Computed values

trigonal Ba3Nb2O9Sr (space group P-3m1, trigonal), -4.5% biaxial strain in the (10-10) plane, other dimensions held
functional: SCAN0
calculated smallest direct gap: 5.716 eV

Sn3PbO8 (space group Pm), +2% biaxial strain in the (001) plane
functional: WC
calculated smallest direct gap: 0.547 eV

AgCl6Cs2Sb double perovskite (space group Fm-3m, cubic)
functional: M05-2X
calculated smallest direct gap: 5.760 eV

corundum-type Mg4O9Ta2, -1.5% biaxial strain in the (0001) plane
functional: r2SCAN meta-GGA
calculated smallest direct gap: 4.934 eV

ZnCd5Se3Te3 (space group Pm)
functional: HSE06 hybrid DFT
calculated smallest direct gap: 1.004 eV

monoclinic Ga2Li2O3Te (space group C2, monoclinic)
functional: RS-DDH
calculated smallest direct gap: 3.617 eV

CaOBr (space group C2/m), sheet, 1 layer
functional: rVV10
calculated smallest direct gap: 2.696 eV

tetragonal MoO4Sr, +1.5% biaxial strain in the (001) plane, other dimensions held
functional: r2SCAN meta-GGA
calculated smallest direct gap: 4.163 eV